Calculated properties

Crystal; Symmetry; Case; Functional; Result
BaCaNiSbO6; F-43m; -; PBEsol+DMFT; electronic heat capacity coefficient γ 10.00 mJ/(mol K²)
Ba2As; Fm-3m; -; DFT (PBEsol); "lowest optical phonon at the zone centre (negative if imaginary) 75.69 cm⁻¹; mean linear thermal expansion coefficient at 300 K 13.33 10⁻⁶/K; mean Grüneisen parameter at 300 K 1.084; heat capacity at constant pressure at 300 K 76.47 J/(mol K); entropy at 298.15 K 155.58 J/(mol K)"
FeIr2Pd; R-3m; -; PBEsol+DMFT; electronic heat capacity coefficient γ 29.156 mJ/(mol K²)
MnCo7; P-6m2; -; PBEsol+DMFT; electronic heat capacity coefficient γ 86.00 mJ/(mol K²)
CeCuF5; C2/c; -; r2SCAN meta-GGA; "energy above hull 65 meV/atom; cohesive energy 5.00 eV/atom; states at Fermi level 0.86 per eV per atom; unenhanced Sommerfeld coefficient 14.14 mJ/(mol K²); density 4.47 g/cm³"
Co2AuSn; P4/mmm; -1% (100) biaxial strain; PBEsol+DMFT; electronic heat capacity coefficient γ 33.748 mJ/(mol K²)
Ni3Sn4 with In on 5 of 12 Sn sites; -; -; r2SCAN meta-GGA; "volume change on forming from the elements -11.1 %; heat of formation -0.222 eV/atom; energy above competing phases 0.019 eV/atom"
Pd5CuP; P4/mmm; -; PBEsol+DMFT; electronic heat capacity coefficient γ 7.770 mJ/(mol K²)
ZrP2S7; Fddd; -; r²SCAN+rVV10; "vibrational entropy (50 K) 23 J/(mol K); vibrational entropy (100 K) 74 J/(mol K); vibrational entropy (200 K) 173 J/(mol K); vibrational entropy (298 K) 251 J/(mol K); vibrational entropy (600 K) 409 J/(mol K); vibrational entropy (1000 K) 533 J/(mol K)"
ordered Hf0.5Zr0.5O2; Cmmm; -; r2SCAN meta-GGA; "volume at 300 K 12.79 Å³/atom; density at 300 K 7.22 g/cm³; static bulk modulus 216 GPa; bulk modulus at 0 K 212 GPa; bulk modulus at 300 K 211 GPa; heat capacity at constant pressure at 300 K 58.2 J/(mol K)"
Ba2(NO3)(OH)3; P-62m; -; r2SCAN meta-GGA; "isochoric heat capacity (50 K) 64 J/(mol K); isochoric heat capacity (100 K) 118 J/(mol K); isochoric heat capacity (200 K) 172 J/(mol K); isochoric heat capacity (298 K) 203 J/(mol K); isochoric heat capacity (600 K) 246 J/(mol K); isochoric heat capacity (1000 K) 265 J/(mol K)"
Mn2Co4AlGe; R-3m; -; r2SCAN meta-GGA; "energy above hull 0.0 meV/atom; cohesive energy 4.43 eV/atom; states at Fermi level 0.41 per eV per atom; unenhanced Sommerfeld coefficient 7.68 mJ/(mol K²); density 8.10 g/cm³"
Ru3NiGa2; P-3m1; -; PBEsol+DMFT; electronic heat capacity coefficient γ 19.164 mJ/(mol K²)
Ni5Co2SiGe3; P3m1; +1.8% [1-100]/[11-20] shear strain; PBEsol+DMFT; electronic heat capacity coefficient γ 18.14 mJ/(mol K²)
Cd3Y4Fe2; P2/m; -; PBEsol+DMFT; electronic heat capacity coefficient γ 55.683 mJ/(mol K²)
Mo2Pd3Pt; Pmm2; -; r2SCAN meta-GGA; "energy above hull 3 meV/atom; cohesive energy 5.04 eV/atom; states at Fermi level 0.66 per eV per atom; unenhanced Sommerfeld coefficient 9.30 mJ/(mol K²); density 13.14 g/cm³; formation energy with spin-orbit coupling -0.165 eV/atom"
Sc4PtCu2Ga; R-3m; -; r2SCAN meta-GGA; "energy above hull 0.0 meV/atom; cohesive energy 4.73 eV/atom; states at Fermi level 0.69 per eV per atom; unenhanced Sommerfeld coefficient 13.04 mJ/(mol K²); density 6.75 g/cm³; formation energy with spin-orbit coupling -0.673 eV/atom"
Remeika phase Ca3Co4Sn13; -; -; r2SCAN meta-GGA; "vibrational entropy (50 K) 130 J/(mol K); vibrational entropy (100 K) 338 J/(mol K); vibrational entropy (200 K) 632 J/(mol K); vibrational entropy (298 K) 820 J/(mol K); vibrational entropy (600 K) 1162 J/(mol K); vibrational entropy (1000 K) 1416 J/(mol K)"
BaCaAuTe3; Cmcm; -; r²SCAN+rVV10; "energy above hull 92 meV/atom; cohesive energy 3.91 eV/atom; states at Fermi level 0.53 per eV per atom; unenhanced Sommerfeld coefficient 7.44 mJ/(mol K²); density 6.52 g/cm³; formation energy with spin-orbit coupling -1.284 eV/atom"
La4AgIn3; P4/mmm; -; r2SCAN meta-GGA; "energy above hull 21 meV/atom; cohesive energy 3.77 eV/atom; states at Fermi level 0.71 per eV per atom; unenhanced Sommerfeld coefficient 13.44 mJ/(mol K²); density 6.96 g/cm³"
TaWTiRu; F-43m; -; PET-OMAD-S (machine-learned potential); "lowest optical phonon at the zone centre (negative if imaginary) 145.6 cm⁻¹; mean linear thermal expansion coefficient at 300 K 7.158 10⁻⁶/K; mean Grüneisen parameter at 300 K 1.923; heat capacity at constant pressure at 300 K 94.44 J/(mol K); entropy at 298.15 K 127.72 J/(mol K)"
Nb2Ag; I4/mmm; -; PBEsol+DMFT; electronic heat capacity coefficient γ 5.328 mJ/(mol K²)
Sc13Os3Br16; Pnnm; -; r²SCAN+rVV10; "energy above hull 34 meV/atom; cohesive energy 4.74 eV/atom; states at Fermi level 0.32 per eV per atom; unenhanced Sommerfeld coefficient 24.3 mJ/(mol K²); density 4.57 g/cm³; formation energy with spin-orbit coupling -1.475 eV/atom"
SrMgAu; Pnma; -; r2SCAN meta-GGA; "energy above hull 0.0 meV/atom; cohesive energy 2.94 eV/atom; states at Fermi level 0.57 per eV per atom; unenhanced Sommerfeld coefficient 4.05 mJ/(mol K²); density 6.51 g/cm³; formation energy with spin-orbit coupling -0.644 eV/atom"
RhTi2Se4; C2/m; -; r2SCAN meta-GGA; "energy above hull 44 meV/atom; cohesive energy 4.64 eV/atom; states at Fermi level 0.53 per eV per atom; unenhanced Sommerfeld coefficient 8.82 mJ/(mol K²); density 6.40 g/cm³"
Zr6CuAs2; -; (10-10)-cut slab, ~13 Å thick, indexed on the ordered crystal's axes, outermost Zr replaced by Hf; PBEsol+DMFT; electronic heat capacity coefficient γ 15.642 mJ/(mol K²)
NbRu2Al; P4/mmm; -; PBEsol+DMFT; electronic heat capacity coefficient γ 1.672 mJ/(mol K²)
EuCo2(AsO4)2; R-3; -; r²SCAN+U; "energy above hull 62 meV/atom; states at Fermi level 0.12 per eV per atom; unenhanced Sommerfeld coefficient 3.6 mJ/(mol K²); density 5.75 g/cm³"
Nb4O5; P42/nmc; (001) slab, 4.8 Å thick; PBEsol+DMFT; electronic heat capacity coefficient γ 18.351 mJ/(mol K²)
TiTa2W3; Cmm2; -; PBEsol+DMFT; electronic heat capacity coefficient γ 15.978 mJ/(mol K²)
BiGaO3; R3c; -; DFT (PBEsol); "lowest optical phonon at the zone centre (negative if imaginary) 88.95 cm⁻¹; mean linear thermal expansion coefficient at 300 K 8.834 10⁻⁶/K; mean Grüneisen parameter at 300 K 1.114; heat capacity at constant pressure at 300 K 103.55 J/(mol K); entropy at 298.15 K 118.20 J/(mol K)"
YMgAg; Pnma; -; r2SCAN meta-GGA; "energy above hull 25 meV/atom; cohesive energy 3.16 eV/atom; states at Fermi level 0.61 per eV per atom; unenhanced Sommerfeld coefficient 4.29 mJ/(mol K²); density 5.23 g/cm³"